Crystal  Space group  Theory  Remark  Result
Sr4Cr3O10  I4/mmm  PBEsol  not the ground state  conventional cell volume 396.6 Å³; number of formula units Z 2
Li4HfS4  I-42m  PBEsol  -  conventional cell volume (18 atoms) 387.7 Å³; volume per atom 21.54 Å³
Hg2Ge2P3As  C2  PBEsol  -  conventional cell volume 368.1 Å³; number of formula units Z 2; volume per atom 23.00 Å³
Sr2Pd2Bi  Immm  r²SCAN  -  conventional cell volume 261.6 Å³; number of formula units Z 2; volume per atom 26.16 Å³
beta-cristobalite silica  I-42d  HSE06  -  conventional cell volume (12 atoms) 184.4 Å³; volume per atom 15.37 Å³
NaICl2  P63/mmc  PET-OMAD-S+D3(BJ) (machine-learned potential)  -  conventional cell volume (Z = 2) 235.7 Å³
Cu3AuBr4  I4/mmm  PET-OMat-S (machine-learned potential)  -  conventional cell volume 334.1 Å³; number of formula units Z 2
InAlO3  I4/mcm  PBE  -  conventional cell volume 205.3 Å³; number of atoms in the cell 20
Ba2Mo2NO5  P4/mmm  r²SCAN  -  conventional cell volume 131.7 Å³; number of atoms in the cell 10
VMo3P4  Pmm2  PET-OMat-S (machine-learned potential)  -  conventional cell volume (Z = 1) 113.5 Å³
Sc3N  R3m  r²SCAN  -  conventional cell volume (hexagonal axes, Z = 6) 433.0 Å³
PdS2Cl6  P-1  HSE06+D3  -  conventional cell volume (9 atoms) 241.4 Å³
AuCu3Sn4  C2/m  PBEsol  -  conventional cell volume (Z = 2) 309.6 Å³
Rh2SnSbP2  P21  r²SCAN  -  conventional cell volume 223.6 Å³; number of atoms in the cell 12
IrCuAl3  I4mm  PBEsol  -  conventional cell volume (Z = 2) 139.2 Å³
Ti3AlSi  Pm-3m  r²SCAN  -  conventional cell volume (Z = 1) 95.89 Å³; volume per atom 19.18 Å³
PrFe4As12  Im-3  r²SCAN  -  conventional cell volume 571.9 Å³; number of formula units Z 2
In5GaAs6  Cm  MACE-MPA-0 (machine-learned potential)  -  conventional cell volume 689.4 Å³; number of atoms in the cell 24
C13H15ClN2O4  P-1  r2SCAN+rVV10  -  conventional cell volume 642.6 Å³; number of atoms in the cell 70
SrHgPaCl6  P-31c  r2SCAN+rVV10  -  conventional cell volume (Z = 2) 647.5 Å³
ordered Ti2BiSb0.5As2.5  Pm  PET-MAD-S 1.6 (machine-learned potential)  -  conventional cell volume 235.9 Å³; number of atoms in the cell 12; volume per atom 19.66 Å³
CsTl4Al5HfGe4O20  P-4  HSE06  -  conventional cell volume 1354 Å³; number of formula units Z 2
Hf5ZrO3  R3  HSE06  -  conventional cell volume (hexagonal axes, Z = 3) 416.7 Å³; volume per atom 15.43 Å³
ThPd2Ge2  I4/mmm  r²SCAN  -  conventional cell volume 189.4 Å³; number of atoms in the cell 10
IrTaO4  P2/c  SevenNet-l3i5 (machine-learned potential)  -  conventional cell volume (12 atoms) 137.3 Å³
MnZnSi  I4/mmm  HSE12s  doubtful  conventional cell volume (12 atoms) 211.5 Å³
3C-SiC  F-43m  PBEsol  -  conventional cell volume 83.14 Å³; number of formula units Z 4; volume per atom 10.39 Å³
C2H6Se2  P212121  r2SCAN+D3(BJ)  -  conventional cell volume (Z = 4) 491.4 Å³; volume per atom 12.28 Å³
ordered Ga0.5Al0.5N  Cm  MACE-MPA-0 (machine-learned potential)  -  conventional cell volume (24 atoms) 268.5 Å³
Pd5Ni2Sb  I4/mmm  PBEsol  -  conventional cell volume (16 atoms) 226.9 Å³
rock-salt HgS  Fm-3m  MACE-MPA-0 (machine-learned potential)  -  conventional cell volume (8 atoms) 175.0 Å³; volume per atom 21.87 Å³
Se4O9  R-3  r2SCAN+D3(BJ)  -  conventional cell volume (hexagonal axes) 980.0 Å³; number of formula units Z 6